DFT results

Calculations on wurtzite CdTe with DFT-PBE yield a conventional cell volume (4 atoms) of 145.8 Å³ and a volume per atom of 36.46 Å³.
Calculations on C1 N1 Ti4 (No. 119) with DFT (LDA) yield a conventional cell volume of 148.5 Å³ and a number of atoms in the cell of 12.
Calculations on Au3 Fe10 Mn3 N14 (No. 166) with DFT-r2SCAN yield a conventional cell volume (hexagonal axes) of 979.2 Å³ and a number of formula units Z of 3.
Calculations on Co1 La1 Pt3 Rh1 (No. 74) with SevenNet-l3i5 (machine-learned potential) (remark: not the ground state) yield a conventional cell volume of 435.2 Å³ and a number of formula units Z of 4.
With DFT-r2SCAN, we obtain for Cs2RbCdF5 (Immm) a conventional cell volume (18 atoms) of 396.2 Å³.
With MACE-MPA-0+D3(BJ) (machine-learned potential), we obtain for HfZrO4 (R-3m) a conventional cell volume (hexagonal axes) of 197.8 Å³ and a number of atoms in the cell of 18.
With PET-OMat-S (machine-learned potential), we obtain for wurtzite CdSe a conventional cell volume of 119.6 Å³ and a number of atoms in the cell of 4.
With SevenNet-0 (machine-learned potential), we obtain for Mg1 P1 Sc1 Y2 (No. 123) a conventional cell volume (5 atoms) of 140.4 Å³ and a volume per atom of 28.08 Å³.
With Tersoff (force field), we obtain for beta-cristobalite SiO2 (No. 122) a conventional cell volume (12 atoms) of 191.2 Å³ and a volume per atom of 15.94 Å³.
With SevenNet-0+D3(BJ) (machine-learned potential), we obtain for Na1 Nb1 S3 (No. 148) a conventional cell volume (hexagonal axes, Z = 6) of 661.1 Å³.
Calculations on NdCuGe2 (Cmcm) with DFT-r2SCAN yield a conventional cell volume of 308.2 Å³, a number of formula units Z of 4 and a volume per atom of 19.26 Å³.
With AM05, we obtain for Ag2 Ge1 Mg1 Te4 (No. 82) a conventional cell volume (Z = 2) of 503.0 Å³.
With DFT-r2SCAN, we obtain for Chevrel-phase MgMo3Se4 (No. 2) a conventional cell volume (Z = 2) of 334.4 Å³.
Calculations on Co1 F5 Mg1 (No. 14) with r²SCAN+U yield a conventional cell volume of 331.0 Å³ and a number of atoms in the cell of 28.
Calculations on CuAg3O2 (R-3m) with PET-OMAD-S (machine-learned potential) yield a conventional cell volume (hexagonal axes, 18 atoms) of 290.2 Å³.
Calculations on In2SeS (P63mc) with MACE-MPA-0+D3(BJ) (machine-learned potential) yield a conventional cell volume of 230.3 Å³, a number of formula units Z of 2 and a volume per atom of 28.79 Å³.
With DFT-PBEsol, we obtain for Cu1 Ga1 V2 (No. 47) a conventional cell volume of 51.02 Å³ and a number of formula units Z of 1.
Calculations on Cs2 I6 Pd1 (No. 139) with PET-OMat-S (machine-learned potential) yield a conventional cell volume (18 atoms) of 803.0 Å³.
Calculations on Br5 La1 Li1 Na3 (No. 160) with HSEsol yield a conventional cell volume (hexagonal axes, 30 atoms) of 745.2 Å³.
With SevenNet-0 (machine-learned potential), we obtain for L12 PtNi3 (Pm-3m) a conventional cell volume of 48.55 Å³ and a number of atoms in the cell of 4.
With PET-OMAD-S (machine-learned potential), we obtain for Cd1 Se2 Zn1 (No. 156) a conventional cell volume of 201.5 Å³ and a number of formula units Z of 2.
With r²SCAN+rVV10, we obtain for Ca2In2AlAs3Te (P63mc) a conventional cell volume of 482.2 Å³ and a number of formula units Z of 2.
With DFT-PBEsol, we obtain for Ir1 La2 O5 (No. 87) a conventional cell volume (32 atoms) of 460.5 Å³.
With MACE-MPA-0+D3(BJ) (machine-learned potential), we obtain for KTaO3 (R3m) a conventional cell volume (hexagonal axes) of 193.2 Å³ and a number of atoms in the cell of 15.